PBEsol run on Cd2SnO4 (C2/m) (remark: doubtful) finished: one-third of the trace of the high-frequency dielectric tensor = 5.900, static refractive index n(0) averaged over directions = 2.429
PBEsol run on orthorhombic MgCdSe2 (Pmmn, orthorhombic) (remark: doubtful) finished: one-third of the trace of the high-frequency dielectric tensor = 9.034, static refractive index n(0) averaged over directions = 3.006
PBEsol run on tetragonal CuAlSiTe4 (I-4, tetragonal) (remark: doubtful) finished: one-third of the trace of the high-frequency dielectric tensor = 10.93, static refractive index n(0) averaged over directions = 3.305
PBEsol run on orthorhombic ScTaO4 (Cmmm, orthorhombic), uniaxial strain ∥ [010]: -2% finished: one-third of the trace of the high-frequency dielectric tensor = 5.403, static refractive index n(0) averaged over directions = 2.325
PBEsol run on hexagonal NaBeAs (P63/mmc, hexagonal) finished: one-third of the trace of the high-frequency dielectric tensor = 8.323, static refractive index n(0) averaged over directions = 2.885
r2SCAN+D3(BJ)-ATM run on triclinic CdInAlSe3Te (P1, triclinic) finished: one-third of the trace of the high-frequency dielectric tensor = 6.539, static refractive index n(0) averaged over directions = 2.557
PBEsol run on tetragonal SnC (P42/mnm, tetragonal) (remark: doubtful) finished: one-third of the trace of the high-frequency dielectric tensor = 9.534, static refractive index n(0) averaged over directions = 3.088
r2SCAN run on monoclinic CaNbSbO6 (Cm, monoclinic) finished: one-third of the trace of the high-frequency dielectric tensor = 3.761, static refractive index n(0) averaged over directions = 1.939